Calculated properties

| Formula | Theory | Remark | Conduction offset (film less substrate) [eV] |
|---|---|---|---|
| F-43m AlSb(100) on F-43m CdSe(100), fit 3 | r²SCAN+rVV10 with HSE06 band edges | this method missed its lab check | 0.99 |
| film of GaP (110) on CuGaS$_{2}$ (110) | r²SCAN+rVV10 with dielectric-dependent hybrid r²SCAN band edges | this method missed its lab check | 0.19 |